{"compound": "tetragonal Ni7Zn9", "space_group": "P4/mmm", "method": "r2SCAN meta-GGA", "conventional cell volume [Å³]": 189.1, "number of formula units Z": 1, "volume per atom [Å³]": 11.82}
{"compound": "monoclinic BiGe2SbSe5", "space_group": "Cm", "method": "DFT-LDA", "cell volume (Z = 2) [Å³]": 455.3, "volume per atom [Å³]": 25.29}
{"compound": "MnFeRh2", "space_group": "Fm-3m", "method": "DFT (PBEsol)", "remark": "doubtful", "cell volume [Å³]": 212.5, "number of formula units Z": 4}
{"compound": "rhombohedral BaBe2Cl8Sr", "space_group": "R-3", "method": "r2SCAN+rVV10", "conventional cell volume (hexagonal axes) [Å³]": 870.8, "number of formula units Z": 3}